Calculated properties

trigonal Be₃Hg₂ZnS₆ [P3m1, no. 156] (biaxial ε∥ = -1.2%, (0001) plane) was studied in PBEsol, where its lowest optical phonon at the zone centre (negative if imaginary) equals 12.55 cm⁻¹.
SrMgGa4 [P-6m2] was studied in PBEsol, where its lowest optical phonon at the zone centre (negative if imaginary) equals 69.86 cm⁻¹.